First-principles data

With r2SCAN, we obtain for PdCuAg2 in F-43m, No. 216 a Fermi-level density of states of 0.27 per eV per atom.